Crystal, Symmetry, Method, Convex hull distance ΔE_hull [meV atom⁻¹], ρ [g cm⁻³]
BaSrCoWO6, R3m, r2SCAN+U, 12, 7.21